Simulation summary

Mo2AlN3 (R32)
functional: PET-OMat-S (machine-learned potential)
unit cell volume (hexagonal axes, 36 atoms): 351.4 Å³